Computed values

Al1 Mn1 O4 Tl2 (Imma, no. 74) by PBE+U → cell volume (Z = 4) 428.8 Å³
F3 In1 Zn1 (Pm-3m, no. 221) by r2SCAN meta-GGA → cell volume (Z = 1) 69.85 Å³, volume per atom 13.97 Å³